DFT results

crystal & space group & theory & result \\
\hline
V$_{4}$ZnO$_{11}$ & No. 12 & DFT (r2SCAN) & unit cell volume 353.9 Å³; number of formula units Z 2 \\
NiBa$_{3}$O$_{4}$ & No. 167 & PET-OMat-S (machine-learned potential) & unit cell volume (hexagonal axes) 922.2 Å³; number of formula units Z 6 \\
SnCdTeO$_{6}$ & No. 149 & SevenNet-l3i5 (machine-learned potential) & volume of the conventional unit cell (Z = 1) 122.4 Å³ \\
Se & No. 20 & rVV10 & unit cell volume 234.1 Å³; number of atoms in the cell 8; volume per atom 29.27 Å³ \\
AuTi$_{3}$Sb$_{5}$ & No. 123 & r2SCAN+rVV10 & unit-cell volume (Z = 1) 201.0 Å³; volume per atom 22.33 Å³ \\
CrN & No. 187 & DFT-PBEsol & cell volume (Z = 1) 15.60 Å³ \\
CoNb$_{8}$ & No. 139 & DFT (r2SCAN) & conventional cell volume (18 atoms) 307.4 Å³ \\
Si$_{4}$Ge$_{3}$C & No. 215 & GFN1-xTB (tight binding) & volume of the conventional unit cell (8 atoms) 155.9 Å³ \\
θ-Al$_{2}$O$_{3}$ & - & DFT-PBE & unit cell volume (20 atoms) 192.3 Å³ \\
Si$_{2}$MoWO$_{10}$ & No. 2 & SCAN+rVV10 & cell volume V (14 atoms) 171.5 Å³; volume per atom 12.25 Å³ \\
InS & No. 160 & PET-MAD-S 1.6+D3(BJ) (machine-learned potential) & cell volume V (hexagonal axes) 314.3 Å³; number of atoms in the cell 12 \\
hexagonal AlYO$_{3}$ & No. 194 & rVV10 & cell volume V (Z = 2) 121.3 Å³ \\
TiHf$_{2}$Se$_{6}$ & No. 12 & r2SCAN+D3(BJ) & unit-cell volume 446.2 Å³; number of formula units Z 2 \\
LaHgHfAs3 & P21/m & HSE03 & unit cell volume 280.7 Å³; number of formula units Z 2 \\
LaMg3As3 & P63mc & r2SCAN+rVV10 & unit cell volume (Z = 2) 353.2 Å³ \\
BaLa8Ir5 & I4/m & DFT (r2SCAN) & unit cell volume (Z = 2) 893.5 Å³; volume per atom 31.91 Å³ \\
Mg$_{2}$SrAs$_{2}$ & No. 164 & DFT (r2SCAN) & unit cell volume (Z = 1) 125.0 Å³ \\
Hf2TaNbGe2 & Immm & DFT (r2SCAN) & volume of the unit cell 218.8 Å³; number of formula units Z 2 \\
hexagonal BiNa$_{3}$ & No. 194 & PET-MAD-S 1.6 (machine-learned potential) & volume of the unit cell 233.2 Å³; number of atoms in the cell 8 \\
W$_{2}$Si$_{3}$C$_{5}$ & No. 44 & MACE-MPA-0 (machine-learned potential) & unit cell volume 231.4 Å³; number of atoms in the cell 20 \\
HgMgSe$_{2}$ & No. 160 & PET-MAD-S 1.6 (machine-learned potential) & unit-cell volume (hexagonal axes) 336.4 Å³; number of formula units Z 3 \\
Sn$_{2}$Ni & No. 225 & DFT (r2SCAN) & cell volume V 240.8 Å³; number of atoms in the cell 12 \\
Al$_{4}$Ti$_{5}$Y & No. 123 & BEEF-vdW & volume of the unit cell 175.6 Å³; number of atoms in the cell 10; volume per atom 17.56 Å³ \\
Cu$_{5}$Mo & No. 167 & MACE-MPA-0 (machine-learned potential) & volume of the conventional unit cell (hexagonal axes, 36 atoms) 456.2 Å³ \\